r2SCAN meta-GGA predicts that Rb2Zr(IO3)6 [R-3] has an electron density of states mass of 4.2 m_e, an effective density of conduction states at 300 K of 2.2e+20 per cm³, a distance to the next conduction band of 0.06 eV, a hole mass of 3.5 m_e, a hole density of states mass of 3.6 m_e and an effective density of valence states at 300 K of 1.7e+20 per cm³.